Computed values

Q: What does r2SCANh give for Cd3Zn2SSe4 in Imm2?
A: The unit cell volume (20 atoms) is 509.7 Å³.

Task: estimate the PBEsol result for Cs3RbCl4 in Im-3m.
Answer: unit cell volume 525.5 Å³ and number of atoms in the cell 16

Q: What does vdW-DF-cx give for 1T-CrSe2?
A: The unit cell volume is 58.20 Å³, the number of atoms in the cell is 3 and the volume per atom is 19.40 Å³.

Task: estimate the r²SCAN result for Ga4Ir5Nb in P4/mmm.
Answer: unit cell volume (10 atoms) 142.3 Å³

Task: estimate the PBE result for cubic SrSnO3 in Pm-3m.
Answer: unit cell volume 69.02 Å³ and number of formula units Z 1

Task: estimate the r²SCAN result for LaSc3Si3 in P63/mmc.
Answer: unit cell volume (Z = 2) 305.2 Å³ and volume per atom 21.80 Å³

Q: What does N12 give for AlGaMgSe3Te in P1?
A: The unit cell volume is 187.1 Å³ and the number of atoms in the cell is 7.

Task: estimate the PET-OMat-S (machine-learned potential) result for Co3CdO4 in P-4m2 (remark: not the ground state).
Answer: unit cell volume 106.6 Å³ and number of formula units Z 1

Task: estimate the r²SCAN result for TaW5TcO21 in P1.
Answer: unit cell volume 394.0 Å³ and number of formula units Z 1

Task: estimate the r2SCAN+SOC result for Cu3YGe in P4mm.
Answer: unit cell volume 81.31 Å³ and number of formula units Z 1

Q: What does PBEsol give for IrRuMgGe in F-43m?
A: The unit cell volume (16 atoms) is 220.7 Å³.

Q: What does r²SCAN give for Be3Ru in Pm-3m?
A: The unit cell volume (4 atoms) is 37.76 Å³.

Q: What does vdW-DF3-opt2 give for Pd3WMo2Hf6 in Cmmm?
A: The unit cell volume is 430.9 Å³, the number of atoms in the cell is 24 and the volume per atom is 17.95 Å³.

Task: estimate the r²SCAN result for CoHoGe3 in I4mm.
Answer: unit cell volume (Z = 2) 172.9 Å³

Q: What does revTPSS give for B2 YIr in Pm-3m?
A: The unit cell volume (Z = 1) is 39.16 Å³.

Task: estimate the r2SCAN+D3(BJ)-ATM result for V5Al in Cmmm.
Answer: unit cell volume 161.1 Å³ and number of atoms in the cell 12